According to r²SCAN, monoclinic GaZn2Ni2 (C2/m, #12) has a spectral reflectance R(λ) at 450 nm of 44 %, a spectral reflectance R(λ) at 550 nm of 43 %, a spectral reflectance R(λ) at 633 nm of 51 % and a spectral reflectance R(λ) at 650 nm of 53 %.
At the r²SCAN level, trigonal Ga2Pt2Rh (P-3m1, #164) shows a spectral reflectance R(λ) at 450 nm of 53 %, a spectral reflectance R(λ) at 550 nm of 57 %, a spectral reflectance R(λ) at 633 nm of 58 % and a spectral reflectance R(λ) at 650 nm of 59 %.
According to r²SCAN, orthorhombic AuCu5Pd6 (Cmmm, #65) has a spectral reflectance R(λ) at 450 nm of 56 %, a spectral reflectance R(λ) at 550 nm of 61 %, a spectral reflectance R(λ) at 633 nm of 63 % and a spectral reflectance R(λ) at 650 nm of 64 %.
At the r²SCAN level, tetragonal Mn2MoTa3 (P4/mmm, #123) shows a spectral reflectance R(λ) at 450 nm of 59 %, a spectral reflectance R(λ) at 550 nm of 59 %, a spectral reflectance R(λ) at 633 nm of 58 % and a spectral reflectance R(λ) at 650 nm of 58 %.
According to r²SCAN, tetragonal AlVMn2 (P4/mmm, #123) has a spectral reflectance R(λ) at 450 nm of 51 %, a spectral reflectance R(λ) at 550 nm of 49 %, a spectral reflectance R(λ) at 633 nm of 50 % and a spectral reflectance R(λ) at 650 nm of 51 %.
At the r²SCAN level, tetragonal Ga4Ir3NiSr2 (P-4m2, #115) shows a spectral reflectance R(λ) at 450 nm of 56 %, a spectral reflectance R(λ) at 550 nm of 58 %, a spectral reflectance R(λ) at 633 nm of 61 % and a spectral reflectance R(λ) at 650 nm of 61 %.
According to r²SCAN, rock-salt LuSe has a spectral reflectance R(λ) at 450 nm of 33 %, a spectral reflectance R(λ) at 550 nm of 59 %, a spectral reflectance R(λ) at 633 nm of 74 % and a spectral reflectance R(λ) at 650 nm of 77 %.
According to r²SCAN, cubic InRhRuSc (F-43m, #216) has a spectral reflectance R(λ) at 450 nm of 43 %, a spectral reflectance R(λ) at 550 nm of 44 %, a spectral reflectance R(λ) at 633 nm of 49 % and a spectral reflectance R(λ) at 650 nm of 51 %.
At the r²SCAN level, Ag6GaSb (P4/mmm) shows a spectral reflectance R(λ) at 450 nm of 63 %, a spectral reflectance R(λ) at 550 nm of 59 %, a spectral reflectance R(λ) at 633 nm of 67 % and a spectral reflectance R(λ) at 650 nm of 69 %.
At the r²SCAN level, hexagonal AlTi5Sb3 (P63/mcm, #193) shows a spectral reflectance R(λ) at 450 nm of 42 %, a spectral reflectance R(λ) at 550 nm of 48 %, a spectral reflectance R(λ) at 633 nm of 52 % and a spectral reflectance R(λ) at 650 nm of 53 %.
At the r²SCAN level, Ta5Ga2Al (I4/mcm) shows a spectral reflectance R(λ) at 450 nm of 51 %, a spectral reflectance R(λ) at 550 nm of 51 %, a spectral reflectance R(λ) at 633 nm of 52 % and a spectral reflectance R(λ) at 650 nm of 53 %.
According to r²SCAN, tetragonal Pd5Ca2Ge2 (P4/mmm, #123) has a spectral reflectance R(λ) at 450 nm of 55 %, a spectral reflectance R(λ) at 550 nm of 60 %, a spectral reflectance R(λ) at 633 nm of 63 % and a spectral reflectance R(λ) at 650 nm of 62 %.
At the r²SCAN level, tetragonal Ag2EuBaS2F2 (P4mm, #99) shows a spectral reflectance R(λ) at 450 nm of 19 %, a spectral reflectance R(λ) at 550 nm of 19 %, a spectral reflectance R(λ) at 633 nm of 17 % and a spectral reflectance R(λ) at 650 nm of 17 %.
At the r²SCAN level, Fe7Ga (I4/mmm) shows a spectral reflectance R(λ) at 450 nm of 50 %, a spectral reflectance R(λ) at 550 nm of 51 %, a spectral reflectance R(λ) at 633 nm of 53 % and a spectral reflectance R(λ) at 650 nm of 54 %.
At the r2SCAN+rVV10 level, tetragonal AlAg2BaTe4 (I-42m, #121) shows a spectral reflectance R(λ) at 450 nm of 30 %, a spectral reflectance R(λ) at 550 nm of 24 %, a spectral reflectance R(λ) at 633 nm of 23 % and a spectral reflectance R(λ) at 650 nm of 22 %.
At the r²SCAN level, orthorhombic Ru2ScY2 (Immm, #71) shows a spectral reflectance R(λ) at 450 nm of 54 %, a spectral reflectance R(λ) at 550 nm of 54 %, a spectral reflectance R(λ) at 633 nm of 54 % and a spectral reflectance R(λ) at 650 nm of 54 %.